DFT results

[r2SCAN+U+rVV10] KCuMn2Br8 (P-3): Mn-site field-gradient asymmetry parameter = 0.00, Mn NQCC (absolute value) = 5.07 MHz, max. NQR freq. (Mn) = 1.52 MHz
[r2SCAN] 211 MAX phase Hf₂AlC: total magnetic moment per atom = 0.0 μB/atom
[r2SCAN] Rh-Ir-Cu compound Rh₁₂Ir₃Cu (P4/mmm, No. 123): CIELAB lightness = 92, CIELAB a* (+ red, − green) = -1, CIELAB b* = 3, C* = 3
[HSE06] wurtzite GaN (P63mc), interstitial F next to interstitial F (remark: the host may rearrange around F_i–F_i(+2); a lower state of F_i–F_i(+2) may be missing; the host may rearrange around F_i–F_i(+1)): E(+2/+1) - E_VBM = 1.18 eV, E_CBM - E(+2/+1) = 2.02 eV
[r2SCAN] Zn3BeSe4 (P-43m): mean net atomic charge of Zn from Bader analysis = 0.83 e, mean net atomic charge of Be from Bader analysis = 1.64 e, mean net atomic charge of Se from Bader analysis = -1.03 e
[r2SCAN+rVV10 with HSE06 band edges] BiInS₃ (bismuth indium sulfide) (P2₁/m, No. 11), interstitial H atom (Hᵢ): E(+1/-1) - E_VBM = 1.70 eV, E_CBM - E(+1/-1) = 0.27 eV
[PBEsol] Zr₂Nb₄C₃ (zirconium niobium carbide) (P3̄m1, No. 164): lowest zone-center optical phonon frequency (negative if imaginary) = -36.75 cm^-1
[r2SCAN] SrPdPt₃B (strontium palladium platinum boride) (P6/mmm, No. 191): imaginary part of the interband dielectric function at 0.5 eV = 61, imaginary part of the interband dielectric function at 0.75 eV = 51, imaginary part of the interband dielectric function at 1 eV = 34, imaginary part of the interband dielectric function at 1.25 eV = 33, imaginary part of the interband dielectric function at 1.5 eV = 29, imaginary part of the interband dielectric function at 2 eV = 19
[r2SCAN] ZnScAlS₄ (zinc scandium aluminum sulfide) (Imma, No. 74): hole effective mass along the a axis = 0.30 m_0, hole eff. mass (c direction) = 0.96 m_0, m*h,b = 2.7 m_0
[r2SCAN] Cu-Au compound Cu₅Au (P6̄2m, No. 189): enthalpy of formation = 0.0 eV atom⁻¹
[r2SCAN] YAlB₄ (yttrium aluminum boride) (Cmmm, No. 65), spin-orbit: if heavy: r2SCAN square-wire resistivity ρ (w = 8 nm, T = 300 K, any SOC correction included) = 17.0 uOhm cm
[r2SCAN] La₂Fe₂Si₂C (C2/m, No. 12): elastic constant C46 = 6.4 GPa
[r2SCAN+U] In₃WO₇ (indium tungsten oxide) (P1, No. 1): total magnetic moment per atom = 0.0 μB/atom
[r2SCAN] RbCrUO6(OH)·H2O (P21/c): shear modulus = 10.4 GPa, Young's modulus = 26.4 GPa, Poisson's ratio (μ) = 0.27, theoretical density = 4.14 g/cm^3, bulk modulus under hydrostatic loading = 17.8 GPa, universal elastic anisotropy index = 2.4
[r2SCAN+rVV10] TlPuCl₄ (thallium plutonium chloride) (C2/c, No. 15): mean atomic volume = 30 Å3/atom
[r2SCAN+U] FeScO₃ (iron scandium oxide) (Pnma, No. 62): total magnetic moment per atom = 0.0 μB/atom
[r2SCAN with HSE06 band edges] Ag₄SiO₄ (P4₂/n, No. 86), substitutional F impurity at the O site (F_O), in equilibrium with the competing phases the host would decompose into: ΔEf(q = +1) with the Fermi energy at the VBM = 0.29 eV
[HISS+SOC] ordered TiW₀.₅Mo₀.₅SSe₃ (Pmm2, No. 25), under biaxial strain of +2% in the (010) plane: electronic DOS in a window of about ±0.4 eV centered on the Fermi energy = 0.239 states/eV per atom
[r2SCAN+rVV10] Sr-In-Bi compound Sr₂In₃Bi₂ (C2/m, No. 12): mean net atomic charge of Sr from Bader analysis = 1.37 e, mean net atomic charge of In from Bader analysis = -0.25 e, mean net atomic charge of Bi from Bader analysis = -0.99 e
[SOGGA11] V-Ni compound VNi (P4/mmm, No. 123): electronic DOS in a window of about ±0.2 eV centered on the Fermi energy = 1.064 states/eV per atom, Fermi velocity averaged over the Fermi surface = 3.248 10⁵ m/s, Voigt–Reuss–Hill shear modulus = 71.47 GPa, polycrystalline Young's modulus (Hill) = 188.0 GPa, C11 = 309.3 GPa, C12 = 78.18 GPa
[HSE06] TlCuMoSe₂S₂ (C2, No. 5): calculated smallest direct band-gap energy Eg,dir = 1.95 eV
[r2SCAN] PbHg₃Se₂Te₂ (Cm, No. 8): mean atomic volume = 33 Å3/atom
[PBEsol+D3] Ba4BiTe2Br (I4/mmm), on the lattice of Sr4BiTe2Br (remark: without LO-TO splitting): ω_max(Γ) = 157 cm^-1
[r2SCAN] Ca₂Pd₄GeAs₃ (P4̄m2, No. 115): ρλ product along the least favorable axis = 17.6 ×10⁻¹⁶ Ω m²